First-principles data

## tetragonal B4NAs2Bi (#82)
DFT-PBEsol results
cell volume V: 202.3 Å³
number of formula units Z: 2